{"formula": "(110)-oriented tetragonal Rh5ZrSc4 surface", "sg": "#123", "case": "6.8 Å slab", "xc": "HSE06 hybrid DFT", "N(E) within ~0.2 eV of E_F [states/eV per atom]": 0.398}
{"formula": "orthorhombic VTi2Si3", "sg": "#38", "case": "under 8 GPa", "xc": "HSE06 hybrid DFT", "N(E) within ~0.2 eV of E_F [states/eV per atom]": 0.309}
{"formula": "cubic niobium monoxide", "sg": "#221", "case": "+1% strain along the [111] axis, no transverse cell relaxation", "xc": "HSE12s", "N(E) within ~0.2 eV of E_F [states/eV per atom]": 0.214, "E_strained − E_unstrained [meV atom⁻¹]": 1.750, "σ (uniaxial, tension positive) [GPa]": 4.621}
{"formula": "CaCu4P2", "sg": "R-3m", "xc": "DFT (PBEsol)", "N(E) within ~0.2 eV of E_F [states/eV per atom]": 0.208}